[hybrid DFT (HSE06)] AgCd2InS4 (I-42m), pressure: 3 GPa (remark: without LO-TO splitting): top zone-centre optical mode = 334 cm-1